Ni2Mn [C2/m]
functional: r2SCAN meta-GGA
remark: not the ground state
volume: 11.6 Å³ per atom